{"formula": "marcasite LiO2", "xc": "r2SCAN", "largest spin moment within a sphere [μB]": 0.27, "best other order less best altermagnet [meV per magnetic atom]": -56}
{"formula": "Sn3TlY12", "sg": "P4/mmm", "xc": "PBEsol", "volume [Å³ per atom]": 27}